Simulation summary

Rh₅Cu₃ (space group Cmmm) by GGA-PBEsol → N(E) within ~0.2 eV of EF 1.343 states/eV per atom, arithmetic mean of the Voigt and Reuss shear moduli 93.07 GPa, VRH Young's modulus 247.0 GPa, VRH Poisson's ratio 0.327, longitudinal wave velocity of the polycrystalline aggregate 5.639 km/s, vt (polycrystal) 2.860 km/s
PtGeSi (space group P-62m) by GGA-PBEsol → N(E) within ~0.2 eV of EF 0.342 states/eV per atom, arithmetic mean of the Voigt and Reuss shear moduli 20.64 GPa, VRH Young's modulus 58.53 GPa, C11 196.4 GPa, C12 134.7 GPa, C13 96.67 GPa